DFT results

Crystal	Space group	Case	Functional	Result
rhombohedral AuLi2Cl3	#166	-	r²SCAN+rVV10	formation enthalpy -1.50 eV per atom
Ti2CSn MAX phase	-	point defect V_Sn⁰, 32-atom supercell, +1.6% in-plane biaxial strain, (0001)-oriented in the ordered crystal's frame, pure-element reservoirs	PET-OMAD-S (machine-learned potential)	formation energy E_f 2.04 eV
tetragonal HgK2SiO4	#82	-	r²SCANh	atomic volume 15.8 Å³ per atom
trigonal Zn2HgS3	#156	-	DFT-PBEsol	lowest optical phonon frequency at Γ (imaginary shown as negative) 31.36 1/cm
orthorhombic Mn2CdO3	#71	-	spin-polarised G0W0@HSE06 (with PBE+U's spin-orbit coupling added)	conduction-band-edge exchange splitting ΔE_ex (G₀W₀/HSE06 + SOC) 0.00 eV; G0W0(HSE06) quasiparticle gap including SOC 2.01 eV
tetragonal GaRu2Ta3	#123	-	DFT-PBEsol	lowest optical phonon frequency at Γ (imaginary shown as negative) 64.82 1/cm; phonon-induced electrical resistivity parallel to the basal plane at room temperature 41.91 micro-ohm cm; ρ_ph(300 K) along c 87.43 micro-ohm cm; electron-phonon mass enhancement parameter λ 0.847; conduction-electron mean free path at room temperature 3.667 nm
hcp rhenium	-	(0001) in-plane biaxial strain of +2.4%	EAM (force field)	lowest optical phonon frequency at Γ (imaginary shown as negative) 134.1 1/cm
cubic cesium auride (CsAu)	#221	-	WC	theoretical smallest direct gap 1.137 eV